DFT results

r2SCAN+D3(BJ) run on CO₂ [Pnma], at 1 gigapascals finished: longest distance from O to its first shell of neighbours = 1.160 Å, change in volume = -7.978 %